DFT results

| formula | space group | theory | result |
|---|---|---|---|
| GaMo₃S₆ | Imm2 | DFT-r2SCAN | electron effective mass m_n* (density of states) 1.7 m₀; conduction band effective density of states N_c at 300 K 5.5e+19 per cm³; energy separation to the next conduction band 0.05 eV; hole effective mass 11 m₀; m*_DOS,h 13 m₀; valence-band effective DOS at 300 K 1.1e+21 per cm³ |
| Mn(SeO₄)₂ | C2/m | r2SCAN+SOC | magnetocrystalline anisotropy constant 0.13 MJ/m³; magnetocrystalline energy 0.12 meV per magnetic atom |